First-principles data

DFT-PBE gives hexagonal carborundum (SiC) (P6₃/mmc) a cell volume V (Z = 2) of 33.92 Å³.
SevenNet-0 (machine-learned potential) predicts that LaYSc2O6 (P-3m1) has a cell volume V of 145.8 Å³, a number of formula units Z of 1 and a volume per atom of 14.58 Å³.
r2SCAN+U predicts that CuPdO2 (Cmme) has a unit-cell volume (32 atoms) of 372.5 Å³.
DFT-HSE06 predicts that LiNiAsO4 (Imma) has a unit cell volume (Z = 4) of 269.9 Å³.
DFT-r2SCAN gives tetragonal Y₃FePd₁₂ (P4/mmm) a cell volume (Z = 1) of 263.8 Å³.
DFT-HSE06 predicts that monoclinic In₄GeSiS₄ (P2₁/m) has a unit-cell volume of 556.4 Å³ and a number of formula units Z of 2.
DFT (LDA) predicts that cubic Sc₂NiAg (Fm-3m) has a unit-cell volume of 267.6 Å³, a number of atoms in the cell of 16 and a volume per atom of 16.73 Å³.
Tersoff (force field) predicts that BC8 carbon has a cell volume V of 86.85 Å³ and a number of atoms in the cell of 16.
DFT-r2SCAN gives SrCoMoN3 (P-1) a unit cell volume of 180.0 Å³ and a number of atoms in the cell of 12.
DFT-r2SCAN predicts that orthorhombic La₄O₅(O₂) (Iba2) has a volume of the conventional unit cell (88 atoms) of 1510 Å³.
r2SCAN+U gives CrTaO4 (I41md) a volume of the unit cell (24 atoms) of 261.6 Å³.
PET-MAD-S 1.6 (machine-learned potential) predicts that tetragonal ScP₂S₄Cl (P4/mmm) has a volume of the unit cell of 185.1 Å³ and a number of formula units Z of 1.